{"compound": "Ni2S4Sr", "space_group": "P2_1/m", "method": "r²SCAN", "field gradient Vzz (Sr) [×10²¹ V/m²]": -2.63, "field gradient's asymmetry (Sr)": 0.11, "quadrupole coupling size (Sr) [MHz]": 19.4, "highest NQR line (Sr) [MHz]": 3.23}